DFT results

Li2SbOF5 (space group P31, no. 144); PBE; unit cell volume 311.3 Å³; number of atoms in the cell 27
InSnBr3 (space group C2/m, no. 12); PET-MAD-S 1.6 (machine-learned potential); unit cell volume (20 atoms) 727.4 Å³
ZnCdHg4Se2Te4 (space group C2); PET-OMAD-S (machine-learned potential) (remark: doubtful: it relaxed to a cell whose proportions differ from the given one's by over 8%); cell volume V (Z = 2) 671.0 Å³
B1 CsCl; r²SCAN+D3(BJ); cell volume (Z = 4) 335.2 Å³
rock salt GeTe; WC; unit cell volume 212.4 Å³; number of atoms in the cell 8
CdTe (space group R3m); Stillinger-Weber (force field); unit cell volume (hexagonal axes) 815.5 Å³; number of formula units Z 12
Zr5TaN5H2 (space group R3m, no. 160); r2SCAN; cell volume (hexagonal axes, Z = 3) 431.7 Å³
Pb2Ti3O8 (space group C2/m, no. 12); HSE06; cell volume V (Z = 2) 368.9 Å³
AlBN2 (space group P-6m2); vdW-DF-C09; unit-cell volume 42.43 Å³; number of atoms in the cell 4
Zn3SSeTe (space group P3m1, no. 156); SevenNet-l3i5 (machine-learned potential); unit cell volume 293.4 Å³; number of atoms in the cell 12
Cu2ZnAsS4 (space group I-42m); r2SCAN; volume of the conventional unit cell (Z = 2) 308.8 Å³
NbRh (space group Pm-3m); optPBE-vdW; unit-cell volume (2 atoms) 32.76 Å³; volume per atom 16.38 Å³
La3Zn4Sn4 (space group Immm, no. 71); r2SCAN; volume of the unit cell 547.6 Å³; number of atoms in the cell 22
AgCuCdSiTe4 (space group I-4, no. 82); r²SCAN+rVV10; cell volume V (16 atoms) 467.4 Å³; volume per atom 29.21 Å³
TeI2 (space group Pbca, no. 61); r²SCAN+rVV10; unit cell volume (Z = 4) 503.6 Å³
HoAu3 (space group Pmmn, no. 59); B3LYP; unit cell volume 166.7 Å³; number of formula units Z 2; volume per atom 20.84 Å³